Simulation summary

NaSr2InI2Br4 in P1 by PBEsol+D3 (remark: doubtful: it includes the strain energy of another functional's geometry) → excess enthalpy over a mechanical mixture of R3 NaSr2InBr6 and R3 NaSr2InI6 3.712 meV per atom